Computed values

According to r2SCAN+U, B6Ba7CrO18 in P-1 has an rms vibrational amplitude of barium along a single axis at T = 298 K of 0.101 angstrom, an rms vibrational amplitude of chromium along a single axis at T = 298 K of 0.075 angstrom, an rms vibrational amplitude of boron along a single axis at T = 298 K of 0.089 angstrom and an rms vibrational amplitude of oxygen along a single axis at T = 298 K of 0.106 angstrom.

According to r2SCAN+rVV10, AuCs3Te in P21/m has an average volume per atom of 45.6 Å3/atom.

According to r2SCAN+rVV10, SnTe2 in P63mc has a reflectance trough wavelength of 420 nm and a reflectivity at the bottom of the spectral dip of 37 %.

According to r2SCAN + SOC, HfPbS3 in Pnma has an intrinsic Seebeck coefficient at 900 K of -287 μV K⁻¹.

According to GGA-PBEsol, CdPb4Te5 in I4/mmm (-1% biaxial strain parallel to (001)) has an average volume per atom of 31.6 Å3/atom.

According to r2SCAN+D3(BJ), C6H5IN2 in P-1 has a Hill-averaged shear modulus GH of 3.84 GPa, a VRH Young's modulus of 9.80 GPa and a ν (Hill average) of 0.275.

At the PBEsol+DMFT level, GeNiRhSi3 in Pm shows a largest screened d-shell local moment in the paramagnetic phase of 0.016 μ_B, a largest instantaneous d-electron local moment of 1.125 μ_B and a m*/m_band of 1.037.

According to r²SCAN, Ag2AuMg in F-43m has an electron occupation of the 4d subshell per silver atom of 9.9, a normalized first moment of the occupied Ag 4d projected density of states about EF of -4.96 eV, an electron occupation of the 5d subshell per gold atom of 9.8 and a normalized first moment of the occupied Au 5d projected density of states about EF of -4.70 eV.

At the r²SCAN level, B6Nd in Pm-3m shows a density of 4.94 g/cc, an E_compound − E_competing phases of -96 meV per atom and a total density of states (TDOS) at EF of 0.10 per eV per atom. In experiments on it, the density is 4.93 g/cm³.

At the r2SCAN+rVV10 with HSE06 band edges level, a H_i center in beta-O2Se in Pmc21 (at the allowed chemical potentials that minimize its formation energy) (remark: The perfect crystal gains by a distortion that a defect or a carrier set off in another calculation, so it is probably unstable at 0 K, and these numbers are for the undistorted form) shows a defect formation energy at mid-gap of 0.66 eV.

At the r2SCAN+rVV10 level, amorphous Hf73Al27 oxynitride with 17% N (remark: a learned potential made the glass; this method failed its lab check; its conductivities tend to be low) shows a κ at 300 K in the Allen-Feldman model of 0.841 W/m·K and a thermal diffusivity coefficient at 300 K of 0.329 mm²/s.

At the HSE level, Zn on Ga's site next to a vacancy of P in zinc-blende GaP in F-43m shows a net spin magnetic moment ms at defect charge +2 of 0 μ_B, a net spin magnetic moment ms at defect charge 0 of 0 μ_B, a net spin magnetic moment ms at defect charge -1 of 1 μ_B and a net spin magnetic moment ms at defect charge -2 of 0 μ_B.

At the r²SCAN level, Ge6TaV2 in C222 shows a ΔHf of -0.14 eV per atom.

At the r2SCAN+rVV10 with HSE06 band edges level, a F_Te center in AgInMg2Te4 in I-42m shows a zero-phonon line (ZPL) for hole capture at q = 0 of 1.10 eV, a Franck–Condon shift for hole capture at charge 0 of 0.64 eV, an avg. phonon energy (h⁺ capture at q = 0) of 12 meV, a lower bound on the Huang–Rhys factor S for hole capture in charge state 0 of 51.4, a classical barrier ΔEb for non-radiative hole capture in the 0 charge state of 0.08 eV and a luminescence band maximum for radiative capture of a hole by the defect with charge 0 of 0.45 eV.

According to r²SCAN, τ-B6Co21Ta2 has a net spin moment of 0.86 μ_B/atom.

According to HSE, an Al_i center in AlInP2 in I-42d (remark: further charges may be stable) has a (+2/+3) CTL above the VBM of 1.06 eV, a (+2/+3) CTL below the CBM of 1.30 eV, a (+1/+2) CTL above the VBM of 1.48 eV, a (+1/+2) CTL below the CBM of 0.87 eV, a (0/+1) CTL above the VBM of 2.31 eV and a (0/+1) CTL below the CBM of 0.04 eV.